According to HSE06+BSE, Na2LiRhH6 in P-3m1 (-1.6% (0001) biaxial strain) has a spectral position of the lowest-energy bright exciton of 3.590 eV and a n_BSE(589 nm) of 2.081.

At the r2SCAN+rVV10 with HSE06 band edges level, a vacancy on the Se sublattice (V_Se) in MgHgCd2Se4 in I-42m (remark: further charges may be stable) shows a (0/+2) transition level above the valence band of 0.82 eV and a (0/+2) transition level below the conduction band of 0.78 eV.

At the the RPA on formation and cohesion (on r2SCAN's orbitals) level, MgBeSiC2 in P3m1 shows a RPA formation energy of -0.21 eV atom⁻¹ and a cohesive energy in the random-phase approximation of 4.85 eV atom⁻¹.

At the r²SCAN level, LiSr2Pd4As3 in P-4m2 shows a Drude plasma energy ħΩ_p of 3.37 eV, an rms Fermi velocity ⟨v_F²⟩^(1/2) of 4.45 ×10⁵ m/s, a figure of merit ρ0λ of 20.4 ×10⁻¹⁶ Ω m², a min. plasma freq. of 2.72 eV, a maximum plasma frequency of 3.64 eV and a ρλ product along the best axis of 16.8 ×10⁻¹⁶ Ω m².

At the r²SCAN level, Y2Co3Al in R-3m shows a calculated bandgap of 0.00 eV.

At the r²SCAN level, Na2UO4 in Cmmm shows a U–O nearest-neighbor distance of 1.94 Å and a Na–O nearest-neighbor distance of 2.45 Å.

According to r2SCAN+U, Y2CoTiO6 in P2_1/c has a r.m.s. amplitude of vibration of yttrium parallel to the a axis at 298 K of 0.072 Å, an rms displacement of Y along the b axis at 298 K of 0.064 Å, an rms thermal displacement of Y atoms parallel to c at 298 K of 0.074 Å, a r.m.s. amplitude of vibration of cobalt parallel to the a axis at 298 K of 0.066 Å, an rms displacement of Co along the b axis at 298 K of 0.066 Å and an rms thermal displacement of Co atoms parallel to c at 298 K of 0.064 Å.

At the r2SCAN+rVV10 level, Ba6Bi2AsP in P2_1/c shows a ΔEf of -1.24 eV atom⁻¹.